Crystal, Symmetry, Case, Method, Remark, Result
Ca2ScNbO6, "P21/c, #14", holes, r2SCAN + spin-orbit coupling, "The holes are so heavy that they may hop rather than move in bands, which the calculation assumes", absolute Seebeck coefficient S(T = 900 K) at doping level N = 1e+18 cm⁻³ 930 μV/K; absolute Seebeck coefficient S(T = 900 K) at doping level N = 1e+19 cm⁻³ 732 μV/K; absolute Seebeck coefficient S(T = 900 K) at doping level N = 1e+20 cm⁻³ 534 μV/K; absolute Seebeck coefficient S(T = 900 K) at doping level N = 1e+21 cm⁻³ 337 μV/K
Rb2NpW3O12, "R-3m, #166", -, r2SCAN meta-GGA, -, absolute local spin moment on Np including SOC 2.35 Bohr magnetons
BaAu2SbAs, "P21/m, #11", -, r2SCAN+rVV10, -, elastic stiffness constant C46 -1.9 GPa
Ni3Te2, "P21/m, #11", -, r2SCAN meta-GGA, -, first-neighbor distance r(Ni–Te) 2.49 Å; dNN(Ni–Ni) 2.58 Å
Ti5Tc4Cu, "P4/mmm, #123", -, r2SCAN meta-GGA, -, interband ε2 at 0.5 eV 76; interband ε2 at 0.75 eV 50; interband ε2 at 1 eV 27; interband ε2 at 1.25 eV 19; interband ε2 at 1.5 eV 21; interband ε2 at 2 eV 26
MgMnPd, "P4/mmm, #123", -, r2SCAN meta-GGA, -, "max. atomic moment 3.99 Bohr magnetons; μ_0M_s 0.00 T; magnitude of the spin polarisation P at the Fermi energy 0.00 %; lowest energy among non-FM spin configurations, referenced to FM -269 meV per magnetic atom"
Hf2N2Se, "Immm, #71", -, r2SCAN shifted to the HSE06 gap, -, na(589 nm) 3.11; nb(589 nm) 2.68; refractive index at 589 nm for light polarized along c 2.66
Au2GeS3, Cc, -, HSE06 hybrid DFT, -, calculated E_gap 1.71 eV
Ti2VC2, "C2/m, #12", -, r2SCAN meta-GGA, -, elastic stiffness constant C46 -6.7 GPa
amorphous titanium hafnium oxide (Hf/(Ti+Hf) = 0.08), -, -, r2SCAN+rVV10, a learned potential made the glass, ε∞ 5.54; static permittivity εs 28.3
Ti8LiPdZn2, I4/mmm, -, PET-OMAD-S (machine-learned potential), -, G_VRH 35.39 GPa; VRH Young's modulus 95.64 GPa; stiffness matrix element C11 138.8 GPa; stiffness matrix element C12 79.90 GPa; stiffness matrix element C13 101.8 GPa; stiffness matrix element C33 119.2 GPa
Rb4CoO4, "P42/nmc, #137", -, r2SCAN+U, -, E above hull 23 meV/atom; ρ 4.24 g/cc
C6H8N2O6, P-1, -, r2SCAN+rVV10 shifted to the HSE06 gap, -, photon energy at which the direct absorption coefficient reaches 1 μm⁻¹ 4.42 eV; calculated E_onset − Eg 0.19 eV; photon energy at which the direct absorption coefficient reaches 10 μm⁻¹ 5.05 eV; optical absorption coefficient for vertical transitions at a wavelength of 589 nm 0.00 per μm; ideal PCE at 0.5 μm absorber thickness (direct transitions only) 0.0 %
plumboselite (Pb3O2(SeO3)), -, free carriers (electrons), HSE06 + spin-orbit coupling, -, (PF/τ)_max (300 K) 8.9 ×10¹⁰ W/(m K² s); (PF/τ)_max (600 K) 23 ×10¹⁰ W/(m K² s); (PF/τ)_max (900 K) 33 ×10¹⁰ W/(m K² s)
Ti3MoSi4, "Pmmm, #47", -, DFT (PBEsol), -, density of states within about 0.4 eV of the Fermi energy 0.623 states/eV per atom
Rb2LiTeH, "P4/mmm, #123", -, r2SCAN meta-GGA, -, formation energy per atom -0.68 eV per atom